monolayer MgCl2 stacked on monolayer GeH was studied in r²SCAN+rVV10, where its interfacial binding energy (E_b) equals 6.64 meV/Å², its interlayer distance equals 2.66 Å and its interface dipole Δ equals -0.0690 eV.